compound; space group; method; result
HfScSe5Y; No. 36; r2SCAN+rVV10; unit cell volume (Z = 4) 774.7 Å³
BiS3Sb; No. 160; LDA; cell volume V (hexagonal axes, 15 atoms) 353.2 Å³
InNTi2 MAX phase; -; r²SCAN; "unit cell volume (8 atoms) 114.8 Å³; volume per atom 14.35 Å³"
CeCuSi; No. 194; HSE06; cell volume (6 atoms) 125.8 Å³